DFT results

At the DFT-r2SCAN level, kesterite Ag2ZnGeS4 (space group I-4) shows a theoretical band gap of 1.45 eV. In the lab, Ag2ZnGeS4 (tetragonal, I-42m) shows a band gap of 2.5 eV.
According to DFT-r2SCAN, In2Rh4NiMg (space group P4/mmm) has an Im ε_inter at ħω = 3 eV of 11 and an Im ε_inter at ħω = 5 eV of 6.7.